First-principles data

LaInO₃/SrHfO₃ heterostructure, strained to SrHfO₃ (001) by a dielectric-dependent hybrid with spin–orbit coupling (remark: this method failed a lab check: barrier for electrons) -> conduction-band offset (SrHfO₃ minus LaInO₃) 0.958 eV
In0.125Al0.875N/Al0.5Ga0.5N on GaN(0001) by HSE06 with spin–orbit coupling -> conduction-band offset (Al₀.₅Ga₀.₅N minus In₀.₁₂₅Al₀.₈₇₅N) -0.056 eV, calculated band gap Eg of In₀.₁₂₅Al₀.₈₇₅N 4.338 eV, calculated band gap Eg of Al₀.₅Ga₀.₅N 4.121 eV
In₀.₇₅Al₀.₁₈₇₅Ga₀.₀₆₂₅P/InP heterostructure, strained to InP (001) by HSE06 with spin–orbit coupling -> conduction-band offset (InP minus In₀.₇₅Al₀.₁₈₇₅Ga₀.₀₆₂₅P) -0.235 eV, valence-band offset (In₀.₇₅Al₀.₁₈₇₅Ga₀.₀₆₂₅P minus InP) -0.016 eV, calculated band gap Eg of In₀.₇₅Al₀.₁₈₇₅Ga₀.₀₆₂₅P 1.636 eV, calculated band gap Eg of InP 1.384 eV
Al0.6875Ga0.3125As/GaAs on GaAs(110) by HSE06 with spin–orbit coupling -> conduction-band offset (GaAs minus Al₀.₆₈₇₅Ga₀.₃₁₂₅As) -0.252 eV, valence-band offset (Al₀.₆₈₇₅Ga₀.₃₁₂₅As minus GaAs) -0.393 eV, calculated band gap Eg of Al₀.₆₈₇₅Ga₀.₃₁₂₅As 1.950 eV, calculated band gap Eg of GaAs 1.304 eV
GaSb/Al₀.₃₁₂₅Ga₀.₆₈₇₅As₀.₀₆₂₅Sb₀.₉₃₇₅ heterostructure, strained to GaSb (110) by HSE06 with spin–orbit coupling -> conduction-band offset (Al₀.₃₁₂₅Ga₀.₆₈₇₅As₀.₀₆₂₅Sb₀.₉₃₇₅ minus GaSb) 0.178 eV, valence-band offset (GaSb minus Al₀.₃₁₂₅Ga₀.₆₈₇₅As₀.₀₆₂₅Sb₀.₉₃₇₅) 0.167 eV, calculated band gap Eg of GaSb 0.593 eV, calculated band gap Eg of Al₀.₃₁₂₅Ga₀.₆₈₇₅As₀.₀₆₂₅Sb₀.₉₃₇₅ 0.939 eV
GaAs/Al₀.₈₇₅In₀.₁₂₅As heterostructure, strained to GaAs (110) by HSE06 with spin–orbit coupling -> conduction-band offset (Al0.875In0.125As minus GaAs) 0.097 eV, valence-band offset (GaAs minus Al0.875In0.125As) 0.411 eV, calculated band gap Eg of GaAs 1.304 eV, calculated band gap Eg of Al0.875In0.125As 1.813 eV
Ge/GaP₀.₅₆₂₅As₀.₄₃₇₅ heterostructure, strained to Ge (110) by HSE06 with spin–orbit coupling (remark: this method failed a lab check: barrier for electrons) -> conduction-band offset (GaP0.5625As0.4375 minus Ge) 0.197 eV
GaN/AlN on Al0.875Ga0.125N(0001) by HSE06 with spin–orbit coupling -> conduction-band offset (AlN minus GaN) 1.402 eV, calculated band gap Eg of GaN 3.318 eV, calculated band gap Eg of AlN 5.566 eV; vs measured: the interface of AlN with GaN: conduction band offset = 1.8 eV (in size, approximate value)
Zn0.875Cd0.125S0.6875Te0.3125/GaAs on GaAs(110) by HSE06 with spin–orbit coupling (remark: this method failed a lab check: barrier for electrons) -> conduction-band offset (GaAs minus Zn₀.₈₇₅Cd₀.₁₂₅S₀.₆₈₇₅Te₀.₃₁₂₅) 0.000 eV
AlSb/GaSb heterostructure, strained to GaSb (001) by HSE06 with spin–orbit coupling -> conduction-band offset (GaSb minus AlSb) -0.420 eV, valence-band offset (AlSb minus GaSb) -0.447 eV, calculated band gap Eg of AlSb 1.456 eV, calculated band gap Eg of GaSb 0.589 eV; vs measured: the interface of GaSb with AlSb: conduction band offset = 0.51 eV (in size, (100) face, AlSb on GaSb(100), photoemission), valence band offset = 0.42 eV (in size, AlSb grown on GaSb)
Ga₀.₅₆₂₅In₀.₄₃₇₅P/Al₀.₃₇₅Ga₀.₆₂₅As₀.₉₃₇₅P₀.₀₆₂₅ heterostructure, strained to GaAs (001) by HSE06 with spin–orbit coupling -> conduction-band offset (Al0.375Ga0.625As0.9375P0.0625 minus Ga0.5625In0.4375P) 0.142 eV, valence-band offset (Ga0.5625In0.4375P minus Al0.375Ga0.625As0.9375P0.0625) -0.239 eV, calculated band gap Eg of Ga0.5625In0.4375P 1.955 eV, calculated band gap Eg of Al₀.₃₇₅Ga₀.₆₂₅As₀.₉₃₇₅P₀.₀₆₂₅ 1.858 eV
InAs/In₀.₂₅Al₀.₇₅As₀.₃₁₂₅Sb₀.₆₈₇₅ heterostructure, strained to In₀.₇₅Al₀.₂₅As (001) by HSE06 with spin–orbit coupling -> conduction-band offset (In₀.₂₅Al₀.₇₅As₀.₃₁₂₅Sb₀.₆₈₇₅ minus InAs) 1.26 eV, valence-band offset (InAs minus In₀.₂₅Al₀.₇₅As₀.₃₁₂₅Sb₀.₆₈₇₅) -0.217 eV, calculated band gap Eg of InAs 0.316 eV, calculated band gap Eg of In₀.₂₅Al₀.₇₅As₀.₃₁₂₅Sb₀.₆₈₇₅ 1.36 eV
Al₀.₈₁₂₅In₀.₁₈₇₅Sb/AlSb₀.₆₈₇₅As₀.₃₁₂₅ heterostructure, strained to InAs (001) by HSE06 with spin–orbit coupling -> conduction-band offset (AlSb0.6875As0.3125 minus Al0.8125In0.1875Sb) -0.151 eV, valence-band offset (Al0.8125In0.1875Sb minus AlSb0.6875As0.3125) 0.281 eV, calculated band gap Eg of Al0.8125In0.1875Sb 1.271 eV, calculated band gap Eg of AlSb0.6875As0.3125 1.401 eV
Ge/Ge₀.₇₈₁₂₅Si₀.₂₁₈₇₅ heterostructure, strained to Si₀.₂₅Ge₀.₇₅ (001) by HSE06 with spin–orbit coupling -> conduction-band offset (Ge0.78125Si0.21875 minus Ge) 0.008 eV, valence-band offset (Ge minus Ge0.78125Si0.21875) 0.226 eV, calculated band gap Eg of Ge 0.704 eV, calculated band gap Eg of Ge0.78125Si0.21875 0.938 eV
In0.875Al0.125As0.375P0.625/ZnTe0.6875Se0.3125 heterostructure, strained to ZnTe0.6875Se0.3125 (110) by HSE06 with spin–orbit coupling (remark: this method failed a lab check: barrier for electrons) -> conduction-band offset (ZnTe0.6875Se0.3125 minus In0.875Al0.125As0.375P0.625) 0.792 eV
GaSb₀.₈₁₂₅As₀.₁₈₇₅/GaSb heterostructure, strained to InAs (001) by HSE06 with spin–orbit coupling -> conduction-band offset (GaSb minus GaSb0.8125As0.1875) 0.245 eV, valence-band offset (GaSb0.8125As0.1875 minus GaSb) -0.057 eV, calculated band gap Eg of GaSb0.8125As0.1875 0.422 eV, calculated band gap Eg of GaSb 0.610 eV
GaSb₀.₅₆₂₅As₀.₄₃₇₅/InAs heterostructure, strained to AlP₀.₃₁₂₅Sb₀.₆₈₇₅ (001) by HSE06 with spin–orbit coupling -> conduction-band offset (InAs minus GaSb0.5625As0.4375) -0.606 eV, valence-band offset (GaSb0.5625As0.4375 minus InAs) 0.322 eV, calculated band gap Eg of GaSb0.5625As0.4375 0.603 eV, calculated band gap Eg of InAs 0.318 eV
Si/Ge₀.₇₅Si₀.₂₅ heterostructure, strained to Si₀.₅Ge₀.₅ (001) by HSE06 with spin–orbit coupling -> conduction-band offset (Ge0.75Si0.25 minus Si) 0.583 eV, valence-band offset (Si minus Ge0.75Si0.25) -0.527 eV, calculated band gap Eg of Si 0.793 eV, calculated band gap Eg of Ge0.75Si0.25 0.848 eV
Ga₀.₃₇₅In₀.₆₂₅Sb/InSb heterostructure, strained to InSb (001) by HSE06 with spin–orbit coupling (remark: a layer has next to no gap) -> conduction-band offset (InSb minus Ga0.375In0.625Sb) 0.107 eV, valence-band offset (Ga0.375In0.625Sb minus InSb) 0.105 eV, calculated band gap Eg of Ga0.375In0.625Sb -0.135 eV, calculated band gap Eg of InSb 0.077 eV
Zn0.6875Mg0.3125S/ZnSe0.8125Te0.1875 on GaAs(001) by HSE06 with spin–orbit coupling -> conduction-band offset (ZnSe₀.₈₁₂₅Te₀.₁₈₇₅ minus Zn₀.₆₈₇₅Mg₀.₃₁₂₅S) -0.168 eV, valence-band offset (Zn₀.₆₈₇₅Mg₀.₃₁₂₅S minus ZnSe₀.₈₁₂₅Te₀.₁₈₇₅) -1.18 eV, calculated band gap Eg of Zn₀.₆₈₇₅Mg₀.₃₁₂₅S 3.35 eV, calculated band gap Eg of ZnSe₀.₈₁₂₅Te₀.₁₈₇₅ 2.01 eV
Mg₀.₃₇₅Cd₀.₀₆₂₅Zn₀.₅₆₂₅O/Zn₀.₈₁₂₅Mg₀.₁₈₇₅O heterostructure, strained to In₀.₃₁₂₅Al₀.₆₈₇₅N (0001) by HSE06 with spin–orbit coupling -> conduction-band offset (Zn0.8125Mg0.1875O minus Mg0.375Cd0.0625Zn0.5625O) -0.074 eV, calculated band gap Eg of Mg₀.₃₇₅Cd₀.₀₆₂₅Zn₀.₅₆₂₅O 3.104 eV, calculated band gap Eg of Zn0.8125Mg0.1875O 2.860 eV
GaSb₀.₆₂₅As₀.₃₇₅/AlAs heterostructure, strained to In₀.₁₄₅Al₀.₈₅₅As (110) by HSE06 with spin–orbit coupling -> conduction-band offset (AlAs minus GaSb0.625As0.375) 0.0610 eV, valence-band offset (GaSb0.625As0.375 minus AlAs) 1.31 eV, calculated band gap Eg of GaSb0.625As0.375 0.578 eV, calculated band gap Eg of AlAs 1.95 eV
Zn0.375Cd0.625Se/Cd0.25Mg0.75Se on InP(001) by HSE06 with spin–orbit coupling -> conduction-band offset (Cd₀.₂₅Mg₀.₇₅Se minus Zn₀.₃₇₅Cd₀.₆₂₅Se) 0.660 eV, valence-band offset (Zn₀.₃₇₅Cd₀.₆₂₅Se minus Cd₀.₂₅Mg₀.₇₅Se) 0.577 eV, calculated band gap Eg of Zn₀.₃₇₅Cd₀.₆₂₅Se 1.62 eV, calculated band gap Eg of Cd₀.₂₅Mg₀.₇₅Se 2.85 eV
Ga₀.₉₃₇₅In₀.₀₆₂₅P/Ga₀.₆₂₅Al₀.₃₇₅P heterostructure, strained to GaP (001) by HSE06 with spin–orbit coupling -> conduction-band offset (Ga0.625Al0.375P minus Ga0.9375In0.0625P) -0.201 eV, valence-band offset (Ga0.9375In0.0625P minus Ga0.625Al0.375P) 0.255 eV, calculated band gap Eg of Ga0.9375In0.0625P 2.16 eV, calculated band gap Eg of Ga0.625Al0.375P 2.21 eV
ZnSe/Mg₀.₃₁₂₅Cd₀.₆₈₇₅S heterostructure, strained to GaAs (001) by HSE06 with spin–orbit coupling -> conduction-band offset (Mg0.3125Cd0.6875S minus ZnSe) -0.453 eV, valence-band offset (ZnSe minus Mg0.3125Cd0.6875S) 0.817 eV, calculated band gap Eg of ZnSe 2.318 eV, calculated band gap Eg of Mg0.3125Cd0.6875S 2.682 eV
MgSe₀.₆₂₅S₀.₃₇₅/MgTe₀.₁₂₅Se₀.₈₇₅ heterostructure, strained to CdS (001) by HSE06 with spin–orbit coupling -> conduction-band offset (MgTe0.125Se0.875 minus MgSe0.625S0.375) -0.032 eV, valence-band offset (MgSe0.625S0.375 minus MgTe0.125Se0.875) -0.650 eV, calculated band gap Eg of MgSe0.625S0.375 3.710 eV, calculated band gap Eg of MgTe0.125Se0.875 3.028 eV
In₀.₈₁₂₅Al₀.₁₈₇₅As₀.₇₅Sb₀.₂₅/GaSb heterostructure, strained to GaSb (001) by HSE06 with spin–orbit coupling -> conduction-band offset (GaSb minus In₀.₈₁₂₅Al₀.₁₈₇₅As₀.₇₅Sb₀.₂₅) 0.613 eV, valence-band offset (In₀.₈₁₂₅Al₀.₁₈₇₅As₀.₇₅Sb₀.₂₅ minus GaSb) -0.457 eV, calculated band gap Eg of In₀.₈₁₂₅Al₀.₁₈₇₅As₀.₇₅Sb₀.₂₅ 0.434 eV, calculated band gap Eg of GaSb 0.589 eV
CaHfO₃/Ag₀.₅Na₀.₅TaO₃ heterostructure, strained to KTaO₃ (001) by a dielectric-dependent hybrid with spin–orbit coupling (remark: this method failed a lab check: barrier for electrons) -> conduction-band offset (Ag0.5Na0.5TaO3 minus CaHfO3) -2.39 eV
Si0.28125Ge0.65625Sn0.0625/Ge0.90625Sn0.09375 on Ge(001) by HSE06 with spin–orbit coupling -> conduction-band offset (Ge₀.₉₀₆₂₅Sn₀.₀₉₃₇₅ minus Si₀.₂₈₁₂₅Ge₀.₆₅₆₂₅Sn₀.₀₆₂₅) -0.038 eV, valence-band offset (Si₀.₂₈₁₂₅Ge₀.₆₅₆₂₅Sn₀.₀₆₂₅ minus Ge₀.₉₀₆₂₅Sn₀.₀₉₃₇₅) -0.338 eV, calculated band gap Eg of Si₀.₂₈₁₂₅Ge₀.₆₅₆₂₅Sn₀.₀₆₂₅ 0.835 eV, calculated band gap Eg of Ge₀.₉₀₆₂₅Sn₀.₀₉₃₇₅ 0.459 eV
Hg0.0625Zn0.9375S0.3125Se0.6875/Hg0.125Zn0.875Se on GaAs(001) by HSE06 with spin–orbit coupling -> conduction-band offset (Hg₀.₁₂₅Zn₀.₈₇₅Se minus Hg₀.₀₆₂₅Zn₀.₉₃₇₅S₀.₃₁₂₅Se₀.₆₈₇₅) -0.171 eV, valence-band offset (Hg₀.₀₆₂₅Zn₀.₉₃₇₅S₀.₃₁₂₅Se₀.₆₈₇₅ minus Hg₀.₁₂₅Zn₀.₈₇₅Se) -0.208 eV, calculated band gap Eg of Hg₀.₀₆₂₅Zn₀.₉₃₇₅S₀.₃₁₂₅Se₀.₆₈₇₅ 2.227 eV, calculated band gap Eg of Hg₀.₁₂₅Zn₀.₈₇₅Se 1.847 eV
Al0.75Ga0.25P0.8125Sb0.1875/Si0.0625Ge0.9375 on GaAs(110) by HSE06 with spin–orbit coupling (remark: this method failed a lab check: barrier for electrons) -> conduction-band offset (Si₀.₀₆₂₅Ge₀.₉₃₇₅ minus Al₀.₇₅Ga₀.₂₅P₀.₈₁₂₅Sb₀.₁₈₇₅) 0.054 eV
AlN/In0.0625Al0.625Ga0.3125N on AlN(0001) by HSE06 with spin–orbit coupling -> conduction-band offset (In₀.₀₆₂₅Al₀.₆₂₅Ga₀.₃₁₂₅N minus AlN) -0.904 eV, calculated band gap Eg of AlN 5.636 eV, calculated band gap Eg of In₀.₀₆₂₅Al₀.₆₂₅Ga₀.₃₁₂₅N 4.305 eV